Simulation summary

* Cu3Au-type Mg₃In: r²SCAN cell volume V 88.43 Å³, number of formula units Z 1
* Cr₂SnSe₅ [No. 29]: r2SCAN+rVV10 cell volume V 1427 Å³, number of formula units Z 8